rhombohedral IrMg₃O₆ (space group R-3) / HSE06 / calculated minimum direct energy gap: 1.94 eV
trigonal YSrCsCl₆ (space group P312) / HSE06 / calculated minimum direct energy gap: 6.93 eV / calculated E_gap with SO coupling: 6.85 eV